First-principles data

According to DFT (PBEsol), Li4ZnWN4 (space group Pmmn, no. 59) (temperature: 300) has a κL along the c axis at 300 K from the phonon BTE with PBEsol of 6.90 W/(m·K).